Simulation summary

Ba2ZnS3 [Pnma] by r²SCAN -> volume of the conventional unit cell 645.7 Å³, number of atoms in the cell 24
TiV2Mo [Immm] by r2SCAN+rVV10 -> volume of the conventional unit cell (Z = 2) 117.2 Å³
In3Se [R-3m] by PET-MAD-S 1.6 (machine-learned potential) -> volume of the conventional unit cell (hexagonal axes) 322.6 Å³, number of formula units Z 3
copper diselenide (CuSe2) [Pa-3] by GGA-PBEsol -> volume of the conventional unit cell 220.1 Å³, number of atoms in the cell 12